Computed values

r²SCAN gives Ti3SnCN in P-3m1 an absorption cross section per unit volume of a small sphere in water from 400 to 700 nm of 16 μm²/μm³ and an absorption cross section per unit volume of a small sphere in water from 700 to 1350 nm of 5.3 μm²/μm³.

DD-RSH-CAM predicts that the hydrogen interstitial (H_i) in rhombohedral LaOF in R-3m has a transition level ε(+/-) measured from the VBM of 4.60 eV and a transition level ε(+/-) measured down from the CBM of 2.93 eV.

PBEsol + spin-orbit coupling predicts that Ti2MnPt in P4/mmm has a Tc (μ* = 0.10) of 2.0 K and a Tc (μ* = 0.16) of 0.66 K.

r²SCAN predicts that Zn2SnSiN4 in I-4 (at a temperature of 600 K) has a phonon thermal conductivity of 18 W/m-K, a lattice thermal conductivity κl in the absence of isotopic disorder of 19 W/m-K, a κ_lat (grain size 100 nm) of 8.2 W/m-K, a thermal diffusivity α (lattice only) of 5.7 mm²/s, a volumetric heat capacity at constant volume of 3.16 MJ/(m³ K) and a Cv-weighted anharmonic phonon linewidth as % of frequency of 1.7.

r2SCAN + spin-orbit coupling predicts that FrFe2F6 in I41/amd has a MAE per unit volume of 1.21 MJ/m³ and an anisotropy energy E_ani of 0.55 meV per magnetic atom.

r2SCAN+rVV10 gives Ag2AlSnSe4 in I-4 a zz component of the Se electric-field-gradient tensor in its principal axis system of 13.0 ×10²¹ V/m² and a Se quadrupolar asymmetry parameter ηQ of 0.96.

r²SCAN gives Mg2AgAu3 in C2/m a cell volume per atom of 17.6 Å^3/atom.

HSE predicts that Fr2LiSbCl6 in Fm-3m has a theoretical lowest direct bandgap of 4.14 eV, a theoretical Eg (with SOC) of 3.55 eV and a theoretical minimum direct band gap with spin-orbit coupling of 4.05 eV.

PET-MAD-S 1.6 (machine-learned potential) predicts that Ti4GaSn in P-6m2 (remark: without LO-TO splitting) has an ω_max(Γ) of 306 cm^-1.

r2SCAN+U+rVV10 predicts that FrFeBr4 in P21/c has an average Bader volume per Fr atom of 43.1 Å3, an average Bader volume per Fe atom of 12.4 Å3 and an average Bader volume per Br atom of 39.4 Å3.

r2SCAN + spin-orbit coupling gives Cu2CdSnSe2S2 in Fmm2 (remark: The undoped crystal's own electrons and holes change the coefficient by 10 μV/K or more up to 10¹⁸ per cm³ at 300 K, up to 10¹⁹ at 600 K and up to 10²⁰ at 900 K, and the second set's often at heavier doping and lower temperature too. Those values, of which some even have their sign reversed, hang on the gap, and on giving electrons and holes the same relaxation time. r2SCAN usually makes a gap too narrow. HSE06 gives these bands a gap of 0.82 eV) a σ/τ at zero doping and T = 300 K of 0.047 ×10¹⁸ per Ω m s, a σ/τ at zero doping and T = 600 K of 0.64 ×10¹⁸ per Ω m s and a σ/τ at zero doping and T = 900 K of 1.9 ×10¹⁸ per Ω m s.

r²SCAN predicts that colquiriite-type LiCaGaF6 has an rms atomic displacement of lithium per Cartesian direction at 0 K of 0.086 angstrom, an rms atomic displacement of calcium per Cartesian direction at 0 K of 0.049 angstrom, an rms atomic displacement of gallium per Cartesian direction at 0 K of 0.039 angstrom and an rms atomic displacement of fluorine per Cartesian direction at 0 K of 0.064 angstrom.

HSEsol predicts that AuCu5 (10-10) in P-62m (15.6 Å thick film) has a vacuum work function of 4.39 eV.

r²SCAN predicts that LaZn2 (110) in Imma (Zn-terminated, with La beneath) has a surface formation energy of 1.11 J/m².

r²SCAN gives Ca2AlSn2 in C2/m a density of states at the Fermi energy of 0.30 per eV per atom.

r²SCAN predicts that ScMgAl in P63/mmc has an absorption cross section per unit volume of a small sphere in water from 400 to 700 nm of 18 μm²/μm³ and an absorption cross section per unit volume of a small sphere in water from 700 to 1350 nm of 6.0 μm²/μm³.

r2SCAN+D3(BJ) predicts that Zr2NbIn (110) in P4/mmm (7.5 Å thick film) has a surface formation energy of 1.98 J/m².

r2SCAN+rVV10 predicts that SrSb in P63/mmc has an unscreened Drude plasma energy of 4.32 eV, a lowest principal unscreened plasma frequency of 0.97 eV, an energy of the lowest plasmon mode of 11.67 eV, an interband threshold energy Eib of 1.81 eV and an absorptance averaged over the solar spectrum in the opaque limit of 58 %.

r2SCAN + spin-orbit coupling gives electrons in Sr(N3)2 in Fddd a S (600 K, doping 1e+18 cm⁻³) of -583 μV K⁻¹, a S (600 K, doping 1e+19 cm⁻³) of -386 μV K⁻¹, a S (600 K, doping 1e+20 cm⁻³) of -198 μV K⁻¹ and a S (600 K, doping 1e+21 cm⁻³) of -68 μV K⁻¹.

r2SCAN+rVV10 predicts that TiAlN2 (001) [rock salt (100)] on hexagonal CdS (10-10) (remark: this method failed a lab check: work of separation) has an interface separation energy of 1.03 J/m².

r2SCAN+rVV10 predicts that Sr6AuP2N in P21/c has a gold 5d occupation number per atom of 9.9, an occupied Au 5d band centre relative to the VBM of -4.78 eV, a phosphorus 3p occupation number per atom of 4.9, an occupied P 3p band centre relative to the VBM of -2.16 eV, a nitrogen 2p occupation number per atom of 4.8 and an occupied N 2p band centre relative to the VBM of -2.06 eV.

r²SCAN gives L21 MnPd2In (110) (6.7 Å thick film) a theoretical band gap of 0.00 eV.

r²SCAN gives Cu3Mo2O9 in P-1 a Pugh ratio (K/G) of 1.92, a longitudinal elastic wave velocity (vl) of 4.20 km s⁻¹, a transverse wave speed cT of 2.33 km s⁻¹, a mean sound speed of 2.60 km s⁻¹, a Debye temp. of 325 K and a minimum phonon thermal conductivity of 0.87 W/m-K.

r²SCAN predicts that Rb7NaSi8 in Pa-3 has a F_vib including zero-point energy at 50 K of 27 meV atom⁻¹, a F_vib including zero-point energy at 100 K of 20 meV atom⁻¹, a F_vib including zero-point energy at 200 K of -7 meV atom⁻¹, a F_vib including zero-point energy at 298 K of -45 meV atom⁻¹, a F_vib including zero-point energy at 600 K of -203 meV atom⁻¹ and a F_vib including zero-point energy at 1000 K of -473 meV atom⁻¹.